La2MgNbO6 (lanthanum magnesium niobium oxide) (space group No. 14); DFT (r2SCAN); effective density of valence states at 300 K: 3.1e+20 per cm³; distance to the next valence band of its spin: 0.00 eV
Y-Mg-Zn compound YMg2Zn9 (space group No. 166); DFT (r2SCAN); states at the Fermi level per eV per atom of its element (Y 4d): 1.04; states at the Fermi level per eV per atom of its element (Zn 3d): 0.009
Tl2CeU3O12 (thallium cerium uranium oxide) (space group No. 166); DFT (r2SCAN); energy of formation: -2.90 eV per atom
Ni-diopside (NiCaSi2O6), (110) face; r2SCAN+U (remark: with the NH3 split); adsorption energy of NH3 on a metal or metalloid ion: -1.30 eV
SnBaSi2O6 (space group No. 63); DFT (r2SCAN); electron Frohlich coupling: 2.93; electron polaron binding: 166 meV; electron polaron mass: 1.5 m_e; hole Frohlich coupling: 8.78; mean longitudinal polar phonon: 55 meV
Cu3In3O8 (copper indium oxide) (space group No. 14); DFT (r2SCAN); mean Bader basin volume (Cu): 11.7 Å³; mean Bader basin volume (In): 11.7 Å³; mean Bader basin volume (O): 12.4 Å³
γ-BiB3O6, silicon at the boron position, site multiplicity 4, Wyckoff letter e, coordinates 0.32 0.66 0.79; r2SCAN with HSE06 band edges; unpaired electrons (charge +1): 0.00; unpaired electrons (charge 0): 1; unpaired electrons (charge -1): 0.00
Rb2Y2US6 (rubidium yttrium uranium sulfide) (space group No. 12); r2SCAN+rVV10; mean Bader basin volume (Rb): 28.5 Å³; mean Bader basin volume (Y): 14.5 Å³; mean Bader basin volume (U): 19.6 Å³; mean Bader basin volume (S): 34.0 Å³